crystal	symmetry	theory	result
Ba5CaO6	C2/m	r2SCAN	unit-cell volume (24 atoms) 479.4 Å³
TiNi5Al4	P4/mmm	r2SCAN	volume of the unit cell (10 atoms) 120.6 Å³
In2O	Pn-3m	revPBE+D3(BJ)	volume of the unit cell 132.0 Å³; number of atoms in the cell 6; volume per atom 21.99 Å³
Ag (silver)	Fm-3m	TPSS	volume of the unit cell (4 atoms) 68.42 Å³
PdPtAl4	P4/mmm	r2SCAN	cell volume (Z = 1) 102.8 Å³; volume per atom 17.14 Å³
ScOI	Pmmn	r2SCAN+D3(BJ)	volume of the conventional unit cell (6 atoms) 138.4 Å³
LuNiC2	Amm2	revPBE+D3	unit cell volume (8 atoms) 89.68 Å³
TiZrSb	I4/mmm	r2SCAN	volume of the unit cell 252.2 Å³; number of atoms in the cell 12; volume per atom 21.02 Å³